Task: estimate the r2SCAN result for La2Zn5Sn (space group Cmcm, #63).
Answer: plasma frequency 2.75 eV, rms Fermi velocity 3.52 ×10⁵ m/s, resistivity times mean free path 27.3 ×10⁻¹⁶ Ω m², lowest plasma frequency 1.96 eV, highest plasma frequency 3.45 eV and resistivity times mean free path along best axis 18.1 ×10⁻¹⁶ Ω m²

Task: estimate the r2SCAN result for In3W2O10 (space group I222, #23).
Answer: density 7.44 g/cm³ and cohesive energy 5.47 eV/atom

Q: What does HSE06+SOC give for holes in monoclinic GeAs (space group C2/m)?
A: The highest power factor over relaxation time (300 K) is 8.9 ×10¹⁰ W/(m K² s), the highest power factor over relaxation time (600 K) is 18 ×10¹⁰ W/(m K² s) and the highest power factor over relaxation time (900 K) is 25 ×10¹⁰ W/(m K² s).

Task: estimate the r2SCAN result for Au3Ti8N6 (space group R-3m) (no spin).
Answer: calculated band gap 0.00 eV

Task: estimate the r²SCAN+U result for CdInNpBr6 (space group P-31c, #163).
Answer: energy above hull 48 meV/atom and density 4.71 g/cm³

Task: estimate the r²SCAN+rVV10 result for a film of In2Ge2O7 (110) on TiO2 (100) (P4_2/mnm).
Answer: work of separation 0.963 J/m², shortest distance across 1.92 Å and interface dipole -0.220 eV

Q: What does r²SCAN+rVV10 give for vanadium(IV) sulfide (space group R-3m, #166)?
A: The mean Bader basin volume (V) is 8.6 Å³ and the mean Bader basin volume (S) is 22.8 Å³.

Task: estimate the HSE06 result for Sr2RuO5 (space group P2_1/c, #14).
Answer: net moment 0.00 μB per atom

Q: What does r²SCAN+SOC give for electrons in delafossite CuAlO2 (space group R-3m)?
A: The highest power factor over relaxation time (300 K) is 4.6 ×10¹⁰ W/(m K² s), the highest power factor over relaxation time (600 K) is 16 ×10¹⁰ W/(m K² s) and the highest power factor over relaxation time (900 K) is 39 ×10¹⁰ W/(m K² s).

Q: What does r²SCAN+U give for Cu2NiF9 (space group C2, #5)?
A: The electron density of states mass is 7.7 m_e, the effective density of conduction states at 300 K is 5.4e+20 per cm³, the distance to the next conduction band of its spin is 0.02 eV, the hole mass is 2.0 m_e, the hole density of states mass is 5.7 m_e and the effective density of valence states at 300 K is 3.4e+20 per cm³.

Q: What does r²SCAN+SOC give for hole transport in Ge(PO4)F (space group Pnma, #62)?
A: The Seebeck coefficient at 300 K (doping 1e+18 per cm³) is 742 μV/K, the Seebeck coefficient at 300 K (doping 1e+19 per cm³) is 544 μV/K, the Seebeck coefficient at 300 K (doping 1e+20 per cm³) is 347 μV/K and the Seebeck coefficient at 300 K (doping 1e+21 per cm³) is 158 μV/K.

Task: estimate the r2SCAN result for BaOs2O6 (space group P-31m, #162).
Answer: largest spin moment within a sphere 1.16 μB